Within r²SCAN+rVV10, ScAgC₆Te₂ (#11) is found to have a cell volume V (20 atoms) of 334.0 Å³.
Within GAM, Ba₂P (barium phosphide) (#141) is found to have a volume of the conventional unit cell of 592.7 Å³ and a number of formula units Z of 4.
CsTlTe₂ (cesium thallium telluride) (#140) was studied in PBE, where its cell volume (16 atoms) equals 685.3 Å³.
La₃Ir₅Si (lanthanum iridium silicide) (#164) was studied in PBE, where its conventional cell volume equals 342.2 Å³ and its number of formula units Z equals 2.